Simulation summary

With r2SCAN+U, we obtain for monoclinic CuSiO₃ (copper metasilicate) in P2/m a unit-cell volume of 378.9 Å³ and a number of formula units Z of 6.

Calculations on rhombohedral CoCuSi₄ in R3̄m with GGA-PBEsol yield a volume of the unit cell (hexagonal axes) of 242.0 Å³, a number of atoms in the cell of 18 and a volume per atom of 13.45 Å³.

Calculations on K2NaLiTeSe in I212121 with r2SCAN meta-GGA yield a conventional cell volume of 717.3 Å³, a number of atoms in the cell of 24 and a volume per atom of 29.89 Å³.

With SevenNet-l3i5 (machine-learned potential), we obtain for monoclinic Rh₃Cu₇ in Cm a cell volume V (20 atoms) of 256.6 Å³ and a volume per atom of 12.83 Å³.

With r2SCAN meta-GGA, we obtain for Ba2Pt4In3Ge in P-4m2 a unit cell volume (Z = 1) of 236.9 Å³.

Calculations on orthorhombic K₄Pt₅In₃ in Amm2 with r2SCAN meta-GGA yield a volume of the conventional unit cell (24 atoms) of 542.9 Å³ and a volume per atom of 22.62 Å³.

With HSE06 hybrid DFT, we obtain for Li3CuH4 in I-42m a volume of the conventional unit cell of 144.8 Å³, a number of atoms in the cell of 16 and a volume per atom of 9.050 Å³.

Calculations on tetragonal RuPb₂ in I4/mcm with BLYP yield a volume of the conventional unit cell (12 atoms) of 296.5 Å³.

With WC, we obtain for hexagonal Ca₂In in P6̄2m a unit-cell volume (9 atoms) of 285.5 Å³.

Calculations on L12 MnNi₃ in Pm3̄m with OFR2 yield a volume of the conventional unit cell of 43.60 Å³ and a number of atoms in the cell of 4.

Calculations on cubic CaF₂ (calcium fluoride) in Fm3̄m with r2SCAN meta-GGA yield a cell volume V (12 atoms) of 162.0 Å³.

With DFT-LDA, we obtain for orthorhombic Fe₄O₅ in Cmcm a unit-cell volume (36 atoms) of 313.2 Å³ and a volume per atom of 8.700 Å³.

With MACE-MPA-0 (machine-learned potential), we obtain for rhombohedral Pb₄MgSe₂Te₃ in R3m a volume of the unit cell (hexagonal axes) of 943.2 Å³ and a number of atoms in the cell of 30.

With AM05, we obtain for cubic ZrTa₂ in Fd3̄m a volume of the conventional unit cell of 470.8 Å³ and a number of atoms in the cell of 24.

Calculations on monoclinic Hf₂ZrGeO₈ in C2/m with MACE-MPA-0 (machine-learned potential) yield a volume of the unit cell (Z = 2) of 258.5 Å³.

With PBEsol+U, we obtain for cubic TiO₂ (titanium dioxide) in Fd3̄m a volume of the conventional unit cell (24 atoms) of 581.6 Å³ and a volume per atom of 24.23 Å³.

Calculations on tetragonal Ta₂Pd in I4/mcm with MS-PBEl yield a volume of the unit cell of 205.2 Å³ and a number of formula units Z of 4.

With r2SCAN+rVV10, we obtain for rhombohedral ScGeSbSe₄ in R3m a volume of the unit cell (hexagonal axes) of 525.5 Å³ and a number of atoms in the cell of 21.

Calculations on Ti3Ru4Ni2Al3 in P3m1 with GGA-PBEsol yield a cell volume (12 atoms) of 158.9 Å³.

With r2SCAN meta-GGA, we obtain for Pd2AuLi in Fm-3m a conventional cell volume (Z = 4) of 244.2 Å³.

Calculations on monoclinic VMoGe₄ in C2/m with r2SCAN meta-GGA yield a unit-cell volume of 177.2 Å³, a number of atoms in the cell of 12 and a volume per atom of 14.77 Å³.

With r2SCAN meta-GGA, we obtain for orthorhombic Eu₃Ga₅ in Cmcm a unit cell volume of 744.6 Å³ and a number of atoms in the cell of 32.

Calculations on CaAuAgGe2 in I-4m2 with r2SCAN meta-GGA yield a volume of the unit cell of 203.3 Å³ and a number of formula units Z of 2.

With r2SCAN meta-GGA, we obtain for La4Pd12Al in Im-3m a volume of the unit cell (Z = 2) of 635.5 Å³.

With GGA-PBEsol, we obtain for hexagonal PtTe in P6₃/mmc a volume of the unit cell of 85.55 Å³ and a number of atoms in the cell of 4.

Calculations on tetragonal In₃BiTe₄ in I4/mmm with PET-MAD-S 1.6 (machine-learned potential) yield a volume of the conventional unit cell (Z = 2) of 506.6 Å³ and a volume per atom of 31.67 Å³.

With r2SCAN meta-GGA, we obtain for tetragonal TaRh₂Ir in P4/mmm a unit cell volume (4 atoms) of 58.20 Å³ and a volume per atom of 14.55 Å³.

Calculations on AcOI in Imm2 with r2SCAN+rVV10 yield a cell volume of 1193 Å³ and a number of atoms in the cell of 42.

With GGA-PBEsol, we obtain for tetragonal SnGe₃Se₈ in P4̄ a cell volume V of 333.5 Å³, a number of atoms in the cell of 12 and a volume per atom of 27.79 Å³.

Calculations on Mn16GaGe in C2/m with GGA-PBEsol yield a cell volume (Z = 2) of 386.4 Å³.

Calculations on orthorhombic HfZnAl in Imma with r2SCAN meta-GGA yield a unit cell volume (12 atoms) of 197.9 Å³ and a volume per atom of 16.49 Å³.

Calculations on AmTe2O5Br in I4/mmm with r2SCAN+rVV10 yield a unit-cell volume (36 atoms) of 539.6 Å³ and a volume per atom of 14.99 Å³.